Ruddlesden–Popper Sn2Ba3O7, (100) face, Sn2Ba3O7 termination above Sn2Ba3O7, from the bulk band edges
functional: hybrid DFT (HSE06)
surface ionization energy: 5.48 eV

ZrCuSiAs-type LaZnAsO (P4/nmm), (100) surface, ending in LaZnAsO over LaZnAsO, from the bulk band edges
functional: hybrid DFT (HSE06)
surface ionization energy: 3.94 eV

Ta2Ra2O7 (Cmcm, orthorhombic), (010) face
functional: r2SCAN+rVV10
surface ionization energy: 7.17 eV

Ba3S4I2 (C2/c, monoclinic), (11-1) face, I termination above S, from the bulk band edges
functional: hybrid DFT (HSE06)
surface ionization energy: 5.30 eV

double perovskite Ba2MnWO6 (Fm-3m), (110) surface, ending in 2 O over Ba2MnWO2, from the bulk band edges
functional: r2SCAN+U
surface ionization energy: 5.19 eV

BaSn2S4 (Pnma), (100) surface, ending in Ba over 2 S, from the bulk band edges
functional: r2SCAN+rVV10
surface ionization energy: 4.26 eV

ordered Sn0.25Ge0.75O2 (Immm, orthorhombic), (011) face, 2 O termination above 2 Ge, from the bulk band edges
functional: hybrid DFT (HSE06)
surface ionization energy: 9.40 eV

Mg3CdSe4 (P-43m), (100) surface, ending in half a plane of Mg over 2 Se, from the bulk band edges
functional: hybrid DFT (HSE06)
surface ionization energy: 6.14 eV